According to DFT (r2SCAN), Ge3 La2 Mn1 Ni4 in P-4m2, no. 115 has a states at the Fermi level per eV per atom of its element (La 5d) of 0.61, a states at the Fermi level per eV per atom of its element (La 4f) of 0.063, a states at the Fermi level per eV per atom of its element (Mn 3d) of 0.31, a states at the Fermi level per eV per atom of its element (Ni 3d) of 0.53, a states at the Fermi level per eV per atom of its element (Ge 4s) of 0.026 and a states at the Fermi level per eV per atom of its element (Ge 4p) of 0.38.